Simulation summary

Cu$_3$PS$_4$ [I$\bar{4}$2m] by r²SCAN → unit-cell volume (16 atoms) 274.6 Å³
AgYGe [P6$_3$/mmc] by r²SCAN → volume of the conventional unit cell 127.8 Å³, number of atoms in the cell 6
AlIn$_3$N$_3$P [Cm] by Hartree-Fock → unit cell volume 260.9 Å³, number of formula units Z 2
ZnTe [F-43m] by OFR2 → cell volume V (8 atoms) 222.3 Å³
Fe$_2$Mn [Fmmm] by PET-OMat-S (machine-learned potential) → conventional cell volume (12 atoms) 134.8 Å³
CrLiTe$_2$ [Fd$\bar{3}$m] by r²SCAN+rVV10 → unit cell volume (Z = 16) 1486 Å³
Ag$_2$O [P4$_2$/mnm] by MACE-MPA-0 (machine-learned potential) → volume of the conventional unit cell 99.99 Å³, number of atoms in the cell 6, volume per atom 16.67 Å³
AgF [P6$_3$/mmc] by PET-MAD-S 1.6 (machine-learned potential) → cell volume V (Z = 2) 57.17 Å³